Simulation summary

* PtY gate on a-HfO<sub>2</sub>: r²SCAN (remark: a learned potential made the glass; this method failed a lab check: effective work function on HfO₂) effective workfunction Φ<sub>eff</sub> 3.46 eV
* PdAgZnAl in No. 129: r²SCAN DOS near E<sub>F</sub> (about ±0.4 eV) 0.250 states/eV per atom
* ScSn3 in Pm-3m: r²SCAN magnetic moment per atom 0.00 μB/atom
* Na<sub>4</sub>Sc<sub>3</sub>VSe<sub>8</sub> in No. 166: r²SCAN electron effective mass m<sub>n</sub>* (density of states) 3.5 m₀, N<sub>c</sub> at 300 K 1.7e+20 per cm³, energy of the next same-spin conduction band above the lowest conduction band 0.93 eV, effective hole mass 1.1 m₀, m*<sub>DOS</sub>,h 2.9 m₀, effective valence band density of states (300 K) 1.2e+20 per cm³